[r2SCAN] Hf2ZrMo (space group P4/mmm): σ_abs/V for a small spherical nanoparticle in water at λ = 400–700 nm = 16 μm²/μm³, σ_abs/V for a small spherical nanoparticle in water at λ = 700–1350 nm = 5.3 μm²/μm³
[HSE06 with spin–orbit coupling] BiPd2O4 (space group P-1), hole carriers: Seebeck coefficient S at T = 600 K and doping concentration 1e+18 cm⁻³ = 225 uV/K, Seebeck coefficient S at T = 600 K and doping concentration 1e+19 cm⁻³ = 462 uV/K, Seebeck coefficient S at T = 600 K and doping concentration 1e+20 cm⁻³ = 332 uV/K, Seebeck coefficient S at T = 600 K and doping concentration 1e+21 cm⁻³ = 127 uV/K